r²SCAN predicts that monoclinic Sc₂RhO₅ (space group Cc) (remark: the magnetic order is undecided) has a magnetic moment per formula unit of 0.77 μB.

PBE predicts that hexagonal KBCl₄ (space group P6₃) has a net magnetic moment of 0.00 μB/formula unit.

r²SCAN gives trigonal LaIrRhO₆ (space group P312) (remark: not the ground state) a total magnetization of 3.00 μB per formula unit.

r2SCAN+rVV10 predicts that Li2SrCu2P2 (space group R-3m) has a magnetic moment of 0.00 μB per formula unit.

r²SCAN predicts that hexagonal SrIn₂P₂ (space group P6₃/mmc) has a magnetic moment per formula unit of 0.00 μB.

r²SCAN gives Gd2Ni17 (space group R-3m) a magnetic moment per formula unit of 5.23 μB.

r2SCAN+U+rVV10 gives triclinic Mg₄Co₈Si₁₆O₃₉(CN)F₉ (space group P1) (remark: the magnetic order is undecided) a magnetic moment per formula unit of 24.00 μB.

PBEsol+SOC predicts that tetragonal Mn₃FeNi₄ (space group P4/mmm) (remark: another spin order may be lower) has a magnetic moment of 16.12 μB/formula unit.

PBEsol predicts that hexagonal CoCu (space group P6₃/mmc) (remark: another spin order may be lower) has a total magnetic moment per formula unit of 1.53 μB.

LDA+U predicts that tetragonal MnCuO₂ (space group I4₁22) (remark: another spin order may be lower) has a magnetic moment of 3.99 μB/formula unit.

r2SCAN+rVV10 predicts that full-Heusler Co₂TiSn has a magnetic moment of 2.0 μB per formula unit.

vdW-DF-cx predicts that tetragonal CaZrCo₂ (space group P4/mmm) has a total magnetic moment per formula unit of 0.48 μB.